Q: What does r2SCAN+rVV10 give for Y3BiO4Cl4 (space group R3m)?
A: The density is 4.80 g/cm³, the energy above competing phases is 57 meV/atom and the cohesive energy is 5.64 eV/atom.

Task: estimate the r2SCAN+U+rVV10 result for KCoVO4 (space group R-3).
Answer: volume 15.0 Å³ per atom